Simulation summary

1. half-Heusler LiAlSi, -2% biaxial strain in the (110) plane: PBEsol lowest q = 0 optical phonon frequency ν<sub>opt</sub> (minus sign if imaginary) 351.8 cm^-1
2. LiNi<sub>4</sub>O<sub>4</sub>F (space group No. 129): r2SCAN+U total magnetic moment per atom 0.00 μB/atom